orthorhombic Ca4MgAl3 (Pbcm) | r2SCAN meta-GGA | volume: 27.3 Å³ per atom
tetragonal ScAu (P4/nmm) | r2SCAN meta-GGA | lattice constant a: 3.720 Å | lattice constant c: 5.909 Å | density: 9.825 g/cm³ | mean distance to the nearest neighbour: 2.793 Å | mean distance from Sc to its 14 nearest neighbours: 3.247 Å
CsYMnCl6 (P312) | r²SCAN+U+rVV10 | mean spins with what they induce (Mn): 5 μB
rhombohedral iridium(VI) oxide (R-3c), neutral Ir monovacancy (V_Ir), supercell of 32 atoms | HSE06 hybrid DFT | density of states within about 0.4 eV of the Fermi level: 0.304 states/eV per atom